DFT results

NiAlO(AsO4) [P-1] by r2SCAN+U -> unit cell volume (Z = 4) 328.6 Å³, volume per atom 10.27 Å³
delafossite ScAgO2 [R-3m, No. 166] by optB88-vdW -> unit cell volume (hexagonal axes, 12 atoms) 168.9 Å³
Mo5Ir4Rh [P4/mmm, No. 123] by r²SCAN -> conventional cell volume 147.0 Å³, number of formula units Z 1
CsNaTe [P4/nmm, No. 129] by r2SCAN+rVV10 -> unit cell volume 237.1 Å³, number of atoms in the cell 6
Li4Pt3Si [R32, No. 155] by r²SCAN -> cell volume (hexagonal axes) 680.6 Å³, number of formula units Z 6
MoRu2Zn [Fm-3m] by HSE -> unit cell volume 221.4 Å³, number of formula units Z 4
Ca4TeSF4 [C2/m, No. 12] by LDA -> unit cell volume 356.8 Å³, number of atoms in the cell 20, volume per atom 17.84 Å³
ordered Na0.5Li0.5Se [P3m1, No. 156] by r²SCAN -> volume of the conventional unit cell 180.6 Å³, number of atoms in the cell 8
SiPNH6 [P-1, No. 2] by r2SCAN+D4 -> cell volume V (Z = 2) 212.2 Å³
NaNb4In [P4/nmm] by r2SCAN+rVV10 -> unit cell volume 249.0 Å³, number of atoms in the cell 12
ordered Cs0.5K0.5MnP [P4/nmm, No. 129] by r²SCAN -> unit cell volume 302.5 Å³, number of atoms in the cell 12
Sn3CSi [R3m, No. 160] by r²SCAN -> volume of the unit cell (hexagonal axes) 708.8 Å³, number of atoms in the cell 30, volume per atom 23.63 Å³
TiTa3C2 [P3m1, No. 156] by SevenNet-0 (machine-learned potential) -> unit cell volume (6 atoms) 82.68 Å³
In4NAs3 [Pmm2, No. 25] by LDA -> unit cell volume 189.9 Å³, number of formula units Z 1, volume per atom 23.74 Å³
YSn3Sb4 [Pm-3m, No. 221] by r²SCAN -> unit cell volume (8 atoms) 238.0 Å³
ordered IrPdSi1.5Ge0.5 [Pm, No. 6] by GGA-PBE -> cell volume V (8 atoms) 120.8 Å³
BaCuSb [P6_3/mmc, No. 194] by GGA-PBEsol -> unit-cell volume (6 atoms) 168.0 Å³
Ta2Zr2GeSi [P4mm, No. 99] by r²SCAN -> conventional cell volume 107.3 Å³, number of formula units Z 1
V2Mn5Co2Ga3 [I4mm, No. 107] by r²SCAN -> unit-cell volume (24 atoms) 313.0 Å³
TaPtSe4 [P2/m] by r2SCAN+D3(BJ) -> cell volume V 136.2 Å³, number of formula units Z 1, volume per atom 22.69 Å³
Na2BeGeSe3S [P1, No. 1] by r²SCAN (remark: doubtful: two programs disagree under PBEsol) -> cell volume V (8 atoms) 186.1 Å³, volume per atom 23.27 Å³
SnS2 [P2_1, No. 4] by GGA-PBEsol -> unit cell volume (Z = 4) 339.8 Å³
In6AlAsP2Sb4 [Cm] by r²SCAN -> conventional cell volume (Z = 2) 847.4 Å³
NaBi [P4/mmm, No. 123] by PET-OMat-S (machine-learned potential) -> conventional cell volume (2 atoms) 58.48 Å³
RhPSe [P213] by LDA -> volume of the conventional unit cell (12 atoms) 189.5 Å³
tetragonal LiBO2 by r²SCAN -> cell volume V 114.1 Å³, number of formula units Z 4
W2Mo3N5 [P-6m2, No. 187] by r²SCAN -> unit cell volume 101.3 Å³, number of formula units Z 1
Na3ScPa2Te6 [C2/m, No. 12] by r2SCAN+rVV10 -> unit-cell volume 730.1 Å³, number of formula units Z 2
DyFeSi3 [I4mm, No. 107] by r²SCAN -> unit cell volume (Z = 2) 155.6 Å³
ordered HgS0.75Te0.25 [Pmn2_1, No. 31] by Stillinger-Weber (force field) -> volume of the conventional unit cell (16 atoms) 432.4 Å³
BeZrO3 [R-3c, No. 167] by r²SCAN -> volume of the conventional unit cell (hexagonal axes) 319.2 Å³, number of atoms in the cell 30
Mo2Rh [I4/mmm, No. 139] by GGA-PBEsol -> volume of the unit cell 88.26 Å³, number of formula units Z 2, volume per atom 14.71 Å³